Compound  Space group  Method  Permittivity at 633 nm (ε1)  Permittivity at 633 nm (ε2)
terbium tetraboride  P4/mbm  r²SCAN  0.86  7.7